r²SCAN gives rock-salt InSe in Fm3̄m an average volume per atom of 25.2 Å³ per atom. r²SCAN+SOC gives LaFeNi4 in P-6m2 a MCA constant of -1.19 MJ/m³, a magnetic anisotropy ΔE of -0.16 meV per magnetic atom and a spin-only saturation magnetization μ₀M_s of 0.57 T. r²SCAN predicts that the amorphous SiO₂/largely crystalline HfO₂ stack with an Ce–Tc oxide layer, 75% Ce and 25% Tc (remark: a learned potential made the glass) has a threshold voltage shift of -0.520 V, a thickness added by the inserted layer of 3.719 Å and an energy difference ΔE per cation relative to the parent oxide crystal of 0.527 eV. r²SCAN predicts that CuSnSbS₄ in Imma has a mean Bader basin volume V_Bader of Cu of 14.6 Å3, a mean Bader basin volume V_Bader of Sn of 15.7 Å3, a mean Bader basin volume V_Bader of Sb of 19.2 Å3 and a mean Bader basin volume V_Bader of S of 25.8 Å3. r²SCAN+rVV10 predicts that the Ni₂Si(100)–Re(0001) interface has a work of separation W_sep of 4.37 J/m2, a work of adhesion (limited to the metal's work of cohesion) of 4.37 J/m2, a contact angle of 69 deg and a separation between the metal and substrate slabs of 1.79 Å. r²SCAN+U gives Cu₂InIrO₆ in C2/c a distance between the nearest iridium and oxygen atoms of 1.88 Å, a distance between the nearest copper and oxygen atoms of 1.89 Å and a distance between the nearest indium and oxygen atoms of 2.16 Å. r²SCAN predicts that Sr₃ScPt₄ in P4/mmm has a ΔEf of -0.91 eV atom⁻¹. r²SCAN predicts that the (012) facet of CaLaAgS₃ in Pnma has a surface energy σ of 0.71 J/m2. r²SCAN gives BiRuO₄ in Pc (at 300 kelvin) a median mean free path of heat-carrying phonons of 7.6 nm, a thermal-conductivity-weighted median phonon group velocity of 2.2 km s⁻¹ and a median relaxation time τ of the heat carriers of 4.1 ps. r²SCAN predicts that the (010) facet of Cs₂Mg₃SnP₄ in Cm has a surface energy σ of 0.53 J/m2. r²SCAN shifted to the HSE06 gap predicts that K2ReO4 in C2/m has a static index of refraction (electronic only) of 1.79, an electronic dielectric constant of 3.20, a refractive index at a wavelength of 589 nm of 1.87, a birefringence Δn at long wavelengths of 0.099, a birefringence at 589 nm of 0.153 and a direct absorption onset at α = 1 μm⁻¹ of 2.32 eV. r²SCAN predicts that Pd₉Cu₂In in P4/mmm has a Drude plasma frequency of 4.56 eV, a Fermi-surface rms average of vF of 3.51 ×10⁵ m/s, a ρ0 × λ of 10.6 ×10⁻¹⁶ Ω m², a smallest principal plasma frequency of 3.96 eV, a ħω_p (max) of 4.83 eV and a product of bulk resistivity and mean free path (ρ0λ) along the optimal axis of 9.46 ×10⁻¹⁶ Ω m². r²SCAN gives CoRuGa₂ in P4/mmm a principal EFG component Vzz at the Co site of 0.42 ×10²¹ V/m², a quadrupole asymmetry parameter for cobalt of 0.63, a size of the Co NMR quadrupolar coupling CQ of 4.25 MHz, a highest nuclear quadrupole resonance frequency of cobalt of 0.872 MHz, a principal EFG component Vzz at the Ru site of -0.87 ×10²¹ V/m² and a quadrupole asymmetry parameter for ruthenium of 0.47. r²SCAN predicts that MgAg₄Zn₄ in I4/mmm has an imaginary part of the dielectric constant due to interband transitions at 3 eV of 8.3 and an imaginary part of the dielectric constant due to interband transitions at 5 eV of 2.7. r²SCAN+U predicts that ZnNiSi₂O₆ in C2/c has a lowest optical phonon frequency at Γ of 112 cm⁻¹. r²SCAN predicts that Nb2AsSe2 in P63/mmc has an average volume per atom of 20.5 Å³ per atom. r²SCAN with HSE06's shift predicts that a-Hf₀.₅La₀.₃₉Al₀.₁₁O₁.₄₃N₀.₂₁ (remark: a learned potential made the glass) has a calculated Eg (Tauc) of 4.07 eV and a refractive index (633 nm) of 2.125. r²SCAN gives LaCo₃Si₂ in P6/mmm a mean Bader basin volume V_Bader of La of 19.2 Å3, a mean Bader basin volume V_Bader of Co of 13.6 Å3 and a mean Bader basin volume V_Bader of Si of 12.8 Å3. r²SCAN+rVV10 predicts that ZrWS₅ in Cmcm has a density ρ of 4.98 g/cm^3, an E_hull (compound itself excluded from the hull) of 280 meV/atom, a cohesive energy (E_coh) of 5.19 eV atom⁻¹ and a total DOS at the Fermi energy of 0.14 per eV per atom. revTPSS predicts that Al3N2Sb in P3m1 (remark: doubtful) has an electronic DOS in a window of about ±0.4 eV centered on the Fermi energy of 0.201 states/eV per atom. r²SCAN+SOC gives conduction electrons in Ba₂Hf₃O₈ in C2/m a S at carrier concentration 1e+18 cm⁻³ and T = 300 K of -524 uV/K, a S at carrier concentration 1e+19 cm⁻³ and T = 300 K of -331 uV/K, a S at carrier concentration 1e+20 cm⁻³ and T = 300 K of -174 uV/K and a S at carrier concentration 1e+21 cm⁻³ and T = 300 K of -66 uV/K. HSE predicts that NaNbO3 in P4mm has a calculated band gap of 3.14 eV. Experiment gives NaNbO3 (Pbcm) a band gap of 3.4 eV (photoconductivity). r²SCAN gives Eu₂Co₁₇ in R3̄m a density ρ of 8.93 g/cm^3, a cohesive energy (E_coh) of 4.44 eV atom⁻¹ and a total DOS at the Fermi energy of 0.90 per eV per atom. HSE06+SOC gives In0.6875Ga0.3125As/In0.1875Al0.8125As0.5625Sb0.4375 on In0.6875Ga0.3125As(001) a conduction band discontinuity ΔEc (positive if higher in the second layer) of 1.08 eV, a valence band discontinuity ΔEv (positive if higher in the first layer) of 0.0159 eV, a calculated Eg(first layer) of 0.457 eV and a calculated Eg(second layer) of 1.55 eV. r²SCAN predicts that Co₈GaGe₇ in R3 has a ΔEf of -0.06 eV atom⁻¹. r²SCAN+SOC gives mobile holes (h⁺) in SrO₂ in C2/c a S at carrier concentration 1e+18 cm⁻³ and T = 900 K of 903 uV/K, a S at carrier concentration 1e+19 cm⁻³ and T = 900 K of 705 uV/K, a S at carrier concentration 1e+20 cm⁻³ and T = 900 K of 506 uV/K and a S at carrier concentration 1e+21 cm⁻³ and T = 900 K of 308 uV/K. r²SCAN predicts that the neutral point defect V_{Co} in CoHfF₆ in Fm3̄m (vs. pure elements, 32 atoms/cell) (remark: doubtful) has a formation enthalpy of 4.44 eV. r²SCAN+U+rVV10 gives FeBr₂ in Pnma a ΔEf of -0.82 eV atom⁻¹. Experiment gives FeBr2 (P-3m1) a formation enthalpy of -249.8 kJ/mol (298 K). r²SCAN gives CuPtF6 in Cc a net magnetization of 0.12 μB per atom. r²SCAN+D3(BJ) predicts that C₃F₆ in P1̄ (external pressure of 2 GPa) has an average volume per atom of 10.9 Å³ per atom. r²SCAN predicts that ScBe₅ in P6/mmm has an imaginary part of the dielectric constant due to interband transitions at 0.5 eV of 47, an imaginary part of the dielectric constant due to interband transitions at 0.75 eV of 19, an imaginary part of the dielectric constant due to interband transitions at 1 eV of 11, an imaginary part of the dielectric constant due to interband transitions at 1.25 eV of 11, an imaginary part of the dielectric constant due to interband transitions at 1.5 eV of 12 and an imaginary part of the dielectric constant due to interband transitions at 2 eV of 15. r²SCAN predicts that CaIr3Si2 in Imma has an average volume per atom of 16.1 Å³ per atom.